{"compound": "RbNb2PSe10", "space_group": "Pc", "method": "HSEsol", "high-frequency dielectric constant": 6.15, "minimum optical phonon frequency at q = 0 [1/cm]": 19, "top of the phonon spectrum at Γ with the LO–TO correction applied [1/cm]": 500}
{"compound": "WMo2Te6", "space_group": "P-6m2", "method": "HSE06", "high-frequency dielectric constant": 13.6, "refractive index": 3.69, "birefringence": 1.561, "electronic zero-frequency reflectivity R(0)": 0.329, "electronic polarisability [Å³ per formula unit]": 46.1}
{"compound": "BaCu(SO4)2", "space_group": "P-1", "method": "HSE06", "high-frequency dielectric constant": 2.83, "refractive index": 1.68, "birefringence": 0.087, "electronic zero-frequency reflectivity R(0)": 0.065, "electronic polarisability [Å³ per formula unit]": 13.8}
{"compound": "BaSeF6", "space_group": "R-3m", "method": "HSE06", "high-frequency dielectric constant": 2.52, "refractive index": 1.59, "birefringence": 0.016, "electronic zero-frequency reflectivity R(0)": 0.052, "electronic polarisability [Å³ per formula unit]": 9.94}
{"compound": "Ni3(BO3)2", "space_group": "Pnnm", "method": "r2SCAN+U and HSE06", "high-frequency dielectric constant": 3.61, "ionic dielectric constant": 3.68, "refractive index": 1.90, "birefringence": 0.056, "electronic zero-frequency reflectivity R(0)": 0.096, "electronic polarisability [Å³ per formula unit]": 11.1}
{"compound": "double perovskite Lu2NiMnO6", "method": "HSE06", "high-frequency dielectric constant": 5.30, "refractive index": 2.30, "birefringence": 0.060, "electronic zero-frequency reflectivity R(0)": 0.156, "electronic polarisability [Å³ per formula unit]": 14.8}
{"compound": "Cu3CdTi4O12", "space_group": "Im-3", "method": "PBE", "high-frequency dielectric constant": 10.8}
{"compound": "Sr3Ga4O9", "space_group": "P-1", "method": "r2SCAN", "high-frequency dielectric constant": 3.13, "ionic dielectric constant": 6.20, "refractive index": 1.77, "birefringence": 0.019, "electronic zero-frequency reflectivity R(0)": 0.077, "electronic polarisability [Å³ per formula unit]": 24.0}
{"compound": "BaLaGa3O7", "space_group": "Cmm2", "method": "HSE06", "high-frequency dielectric constant": 3.30, "refractive index": 1.82, "birefringence": 0.029, "electronic zero-frequency reflectivity R(0)": 0.084, "electronic polarisability [Å³ per formula unit]": 18.7}
{"compound": "Bi3InO7", "space_group": "C2221", "method": "r2SCAN", "remark": "has imaginary modes", "high-frequency dielectric constant": 25.9, "refractive index": 5.09, "birefringence": 4.239, "electronic zero-frequency reflectivity R(0)": 0.451, "electronic polarisability [Å³ per formula unit]": 33.9, "highest infrared-active longitudinal optical mode frequency [1/cm]": 632}
{"compound": "caoxite (CaC2O4·3H2O)", "method": "r2SCAN and r2SCAN+rVV10", "high-frequency dielectric constant": 2.35, "ionic dielectric constant": 2.64, "refractive index": 1.53, "birefringence": 0.078, "electronic zero-frequency reflectivity R(0)": 0.044, "electronic polarisability [Å³ per formula unit]": 11.4}
{"compound": "LiMnFeF6", "space_group": "P321", "method": "HSE06", "high-frequency dielectric constant": 2.45, "refractive index": 1.57, "birefringence": 0.011, "electronic zero-frequency reflectivity R(0)": 0.049, "electronic polarisability [Å³ per formula unit]": 8.05}